Computed values

According to r²SCAN+D3(BJ), Hf1 S2 Se2 Zr1 (space group Cm, monoclinic) has a unit cell volume of 287.4 Å³ and a number of formula units Z of 2.
According to LDA, Fe7 Ni1 (space group C2/m, monoclinic) has a unit cell volume of 166.3 Å³, a number of formula units Z of 2 and a volume per atom of 10.39 Å³.
According to PET-MAD-S 1.6 (machine-learned potential), C2 Hf1 Si1 Ti3 (space group Cmcm, orthorhombic) has a volume of the unit cell of 373.5 Å³ and a number of formula units Z of 4.
At the r²SCAN level, Zr5CrSb2 (space group I4/mcm) shows a cell volume V (Z = 4) of 692.8 Å³.
At the r²SCAN+U level, Li4 Mo5 O10 (space group C2/m, monoclinic) shows a volume of the conventional unit cell of 408.1 Å³ and a number of atoms in the cell of 38.
At the r²SCAN level, RbAuBr3 (space group C2/m) shows a conventional cell volume (20 atoms) of 680.2 Å³.
At the PET-OMat-S (machine-learned potential) level, W3Co4Ag (space group P3m1) shows a cell volume of 111.1 Å³ and a number of atoms in the cell of 8.
At the r²SCAN level, C2 Mo1 W1 (space group P-6m2, hexagonal) shows a cell volume V of 41.68 Å³ and a number of formula units Z of 1.